- Sc2Ni3B6 in Cmmm: r²SCAN E<sub>hull</sub> 10 meV per atom, cohesive energy 6.00 eV atom⁻¹, density of states at the Fermi level 0.40 per eV per atom, bare Sommerfeld coefficient 10.3 mJ/(mol K²), density ρ 5.21 g/cc
- Hf<sub>6</sub>PdC<sub>4</sub> in Cmcm: r²SCAN E<sub>hull</sub> 2 meV per atom, cohesive energy 7.57 eV atom⁻¹, density of states at the Fermi level 0.27 per eV per atom, bare Sommerfeld coefficient 7.2 mJ/(mol K²), density ρ 12.71 g/cc, spin-orbit-corrected formation energy per atom -0.958 eV atom⁻¹
- BiCu<sub>6</sub>S<sub>6</sub> in Cm: r²SCAN E<sub>hull</sub> 56 meV per atom, cohesive energy 3.58 eV atom⁻¹, density of states at the Fermi level 0.59 per eV per atom, bare Sommerfeld coefficient 17.9 mJ/(mol K²), density ρ 5.41 g/cc, spin-orbit-corrected formation energy per atom -0.222 eV atom⁻¹
- Ca<sub>2</sub>Cu<sub>3</sub>In<sub>5</sub> in Cmc2<sub>1</sub>: r²SCAN E<sub>hull</sub> 60 meV per atom, cohesive energy 3.09 eV atom⁻¹, density of states at the Fermi level 0.38 per eV per atom, bare Sommerfeld coefficient 8.9 mJ/(mol K²), density ρ 6.62 g/cc